* interface between Zr0.8Mg0.2O1.8 and 1L-MoS2: r2SCAN with hybrid band edges (remark: a learned potential made the glass; this method failed its lab check) electron barrier from MoS2 into Zr0.8Mg0.2O1.8 2.257 eV, hole barrier from MoS2 into Zr0.8Mg0.2O1.8 1.531 eV
* Ir(111) on Ta2O5(100) (B-type pentoxide structure): r2SCAN+rVV10 with HSE06 band edges n-type Schottky barrier height 1.34 eV
* Zn(0001) on HfO2(101) (tetragonal zirconia structure): r2SCAN+rVV10 with HSE06 band edges n-type Schottky barrier height 1.91 eV
* Pt2Sn3/ZnO(000-1) interface: r2SCAN with HSE06 band edges (remark: this method failed its lab check) n-type Schottky barrier height 0.54 eV, p-type Schottky barrier height 1.96 eV
* Au(111) on PbWO4(101) (scheelite structure): r2SCAN+rVV10 with HSE06 band edges n-type Schottky barrier height 2.54 eV
* tetragonal ZnF2(110) with a cubic TmMg(110) overlayer: r2SCAN+rVV10 with HSE06 band edges (remark: this method failed a lab check: a barrier's change between two metals on one substrate; 4f levels left out) n-type Schottky barrier height 0.289 eV, p-type Schottky barrier height 5.86 eV
* monolayer InSe on Bi(0001): r2SCAN+rVV10 with HSE06 band edges (remark: this method failed a lab check: a barrier's change between two contacts, against spectra) n-type Schottky barrier height 0.231 eV, p-type Schottky barrier height 2.181 eV
* ZrAl3/SiGe(110) interface: r2SCAN with HSE06 band edges (remark: this method failed its lab check) n-type Schottky barrier height 0.29 eV, p-type Schottky barrier height 0.75 eV
* cubic InP(110) with a hexagonal Zr5Al3C(10-10) overlayer: r2SCAN+rVV10 with HSE06 band edges (remark: this method failed a lab check: a barrier's change between two metals on one substrate) n-type Schottky barrier height 0.0817 eV, p-type Schottky barrier height 1.30 eV
* tetragonal BiOCl(001) with a face-centered cubic Al(100) overlayer: r2SCAN+rVV10 with HSE06 band edges (remark: this method failed a lab check: a barrier's change between two metals on one substrate) n-type Schottky barrier height -0.239 eV, p-type Schottky barrier height 3.60 eV
* Au3In/c-BN(110) interface: r2SCAN with HSE06 band edges (remark: this method failed its lab check) n-type Schottky barrier height 1.79 eV, p-type Schottky barrier height 3.99 eV
* cubic SrCl2(110) with a D8m W5Si3(110) overlayer: r2SCAN+rVV10 with HSE06 band edges (remark: this method failed a lab check: a barrier's change between two metals on one substrate) n-type Schottky barrier height 2.17 eV, p-type Schottky barrier height 4.48 eV
* amorphous Si0.8Al0.2O1.9 on monolayer WSe2: r2SCAN with hybrid band edges (remark: a learned potential made the glass; this method failed its lab check) electron barrier from WSe2 into Si0.8Al0.2O1.9 1.92 eV, hole barrier from WSe2 into Si0.8Al0.2O1.9 5.294 eV
* tetragonal BaTiO3(110) with a delafossite PtCoO2(01-12) overlayer: r2SCAN+rVV10 with HSE06 band edges (remark: this method failed a lab check: a barrier's change between two metals on one substrate) n-type Schottky barrier height 0.20 eV, p-type Schottky barrier height 3.09 eV
* tetragonal InGaP2(001) [zincblende (100)] with a fcc Cu(100) overlayer: r2SCAN+rVV10 with HSE06 band edges (remark: this method failed a lab check: a barrier's change between two metals on one substrate) n-type Schottky barrier height 1.05 eV, p-type Schottky barrier height 0.73 eV
* bixbyite Lu2O3(110) with a L12 Ni3Si(110) overlayer: r2SCAN+rVV10 with HSE06 band edges (remark: this method failed a lab check: a barrier's change between two metals on one substrate) n-type Schottky barrier height 2.39 eV, p-type Schottky barrier height 3.33 eV